DFT results

With r2SCAN+rVV10, we obtain for Cc Cu2SnS3(010) on F-43m GaAs(110) a separation work of 1.49 J m⁻², a minimum distance across the interface d<sub>min</sub> of 2.35 Å and a potential step due to the interface dipole of 0.529 eV.
Calculations on an InBr(010)/InGaAs<sub>2</sub>(100) [zincblende (110)] stack with r2SCAN+rVV10 yield a separation work of 0.407 J m⁻², a minimum distance across the interface d<sub>min</sub> of 2.72 Å and a potential step due to the interface dipole of -0.522 eV.
Calculations on an YH<sub>2</sub>(111)/Al(111) stack with r2SCAN+rVV10 yield a separation work of 1.47 J m⁻², a minimum distance across the interface d<sub>min</sub> of 2.09 Å and a contact potential difference V<sub>CPD</sub> of -1.21 eV.
With r2SCAN+rVV10, we obtain for an As<sub>2</sub>Te<sub>3</sub>(001)/CaNb<sub>2</sub>O<sub>4</sub>(010) stack a separation work of 0.990 J m⁻², a minimum distance across the interface d<sub>min</sub> of 2.98 Å and a potential step due to the interface dipole of 2.14 eV.
Calculations on a Ba<sub>3</sub>P<sub>4</sub>(110)/AlInAs<sub>2</sub>(100) [zincblende (110)] stack with r2SCAN+rVV10 yield a separation work of 0.71 J m⁻², a minimum distance across the interface d<sub>min</sub> of 2.36 Å and a potential step due to the interface dipole of -1.56 eV.
With r2SCAN+rVV10, we obtain for C2/m As2Te3(100) on R-3c GaF3(0001) a separation work of 0.24 J m⁻², a minimum distance across the interface d<sub>min</sub> of 2.66 Å and a potential step due to the interface dipole of -2.44 eV.
Calculations on F-43m GaN(110) on P21/c As2Se3(010) with r2SCAN+rVV10 yield a separation work of 0.76 J m⁻², a minimum distance across the interface d<sub>min</sub> of 1.96 Å and a potential step due to the interface dipole of -0.32 eV.
With r2SCAN+rVV10, we obtain for Im-3m Ir3Ge7(100) on Fm-3m TiN(100) a separation work of 1.46 J m⁻², a minimum distance across the interface d<sub>min</sub> of 2.31 Å and a contact potential difference V<sub>CPD</sub> of 1.98 eV.